Simulation summary

formula	symmetry	system	functional	result
S3 Sn1 Ti1 (0 0 1) surface	No. 62	top layer S, then Sn	r²SCAN+rVV10	perpendicular relaxation of the outermost sulfur atoms away from the slab's central plane 0.03 Å
ordered Mg0.25Zn0.75S (0 0 1) surface	No. 121	top layer half a layer of Zn, then 2 S	DFT (r2SCAN)	perpendicular relaxation of the outermost zinc atoms away from the slab's central plane -1.06 Å
Ba4Ir2O9	P-3m1	(0001) surface, ending in half a plane of Ba over BaO3	DFT (r2SCAN)	perpendicular relaxation of the outermost barium atoms away from the slab's central plane -0.20 Å
B1 Ca2 F1 N2 (0 0 1) surface	No. 62	top layer Ca, then N	DFT (r2SCAN)	perpendicular relaxation of the outermost calcium atoms away from the slab's central plane -0.18 Å
MnGeO4	Cmmm	(010) surface, ending in O over MnGeO2	r²SCAN+U	perpendicular relaxation of the outermost oxygen atoms away from the slab's central plane 0.01 Å
Y9Al3O2	P-3m1	(10-10) surface, ending in half a plane of Y over YAlO, 2 Y and YAl	DFT (r2SCAN)	perpendicular relaxation of the outermost yttrium atoms away from the slab's central plane -0.04 Å
perovskite SrIrO3	Pnma	(100) surface, ending in half a plane of Ir2O2 over Sr, 2 O, 2 O, Sr and Ir2O2	DFT (r2SCAN)	perpendicular relaxation of the outermost iridium atoms away from the slab's central plane -0.38 Å; perpendicular relaxation of the outermost oxygen atoms away from the slab's central plane 0.90 Å
Ca1 Cu1 La1 S1 Se2 (1 3 0) surface	No. 63	top layer Cu, then CaS	DFT (r2SCAN)	perpendicular relaxation of the outermost copper atoms away from the slab's central plane -0.56 Å